We ran WC on RhSn2 (space group I4/mcm) and found that its density of states within about 0.2 eV of the Fermi energy is 0.411 states/eV per atom.
We ran r2SCAN+U on CsNiInF6 (space group Imma) and found that its modulus of rigidity is 27 GPa and its E is 69 GPa.
When CsTi2Cl7 (space group P2/c) (temp. 300 K) is calculated with r2SCAN+U+rVV10, the lattice thermal conductivity along the a axis within a single 100 nm grain is 0.52 W m⁻¹ K⁻¹, the lattice thermal conductivity along the b axis within a single 100 nm grain is 0.97 W m⁻¹ K⁻¹ and the phonon thermal conductivity in the c direction inside one 100 nm grain is 0.93 W m⁻¹ K⁻¹.
When La3ScIn4 (space group P4/mmm) is calculated with r2SCAN meta-GGA, the plasma frequency ω_p is 2.87 eV, the √⟨v_F²⟩ is 3.97 ×10⁵ m/s, the figure of merit ρ_0λ is 29.2 ×10⁻¹⁶ Ω m², the minimum plasma energy ħω_p is 1.89 eV, the max. plasma freq. is 3.25 eV and the ρ × λ (best axis) is 22.7 ×10⁻¹⁶ Ω m².
We ran r2SCAN+DMFT at 600 K with a fixed double counting on NiMoN2 (space group R3m) (double counting: fixed, bands: r2scan, kelvin: 600) and found that its magnetic-ion PDOS normalized to the total DOS at the poorer DMFT gap edge (0 when the gap is absent or determined by a wide band) is 0.00 %.
We ran r2SCAN meta-GGA on Y2AgGa8 (space group P4/mmm) and found that its calculated E_g is 0.00 eV.
We ran r2SCAN + SOC on ZrPtGe (space group Pnma) (remark: The undoped crystal's own electrons and holes change the coefficient by 10 μV/K or more up to 10²⁰ per cm³ at 300 K, up to 10²¹ at 600 K and up to 10²¹ at 900 K, and the second set's often at heavier doping and lower temperature too. Those values, of which some even have their sign reversed, hang on the overlap, and on giving electrons and holes the same relaxation time. HSE06 gives these bands no gap) and found that its undoped electrical conductivity over relaxation time along the c axis at room temperature is 11 ×10¹⁸ per Ω m s, its undoped electrical conductivity over relaxation time along the c axis at 600 K is 18 ×10¹⁸ per Ω m s and its undoped electrical conductivity over relaxation time along the c axis at 900 K is 25 ×10¹⁸ per Ω m s.
We ran r2SCAN shifted to the HSE06 gap on Cs2SrCu2H6 (space group R-3m) and found that its absorption threshold for vertical transitions at α = 1 μm⁻¹ is 3.01 eV, its calculated blueshift of the absorption onset from the bandgap is 0.04 eV, its absorption threshold for vertical transitions at α = 10 μm⁻¹ is 3.47 eV, its absorption coefficient at 589 nm from direct transitions is 0.00 per μm and its ideal solar cell efficiency for a 0.5 μm thick absorber with direct absorption only is 4.3 %.